First-principles data

Calculations on orthorhombic SrEr2O4 (space group Pnma) (temperature: 600 K) with DFT (r2SCAN) yield a lattice thermal conductivity (a) of 2.0 W/(m K), a lattice thermal conductivity (b) of 4.4 W/(m K) and a lattice thermal conductivity (c) of 1.9 W/(m K). Calculations on cubic CrMnCoGe (space group F-43m) with DFT (r2SCAN) yield a colour CIELAB (L*) of 77, a colour CIELAB (a*) of -8, a colour CIELAB (b*) of 3 and a colour CIELAB (C*) of 9.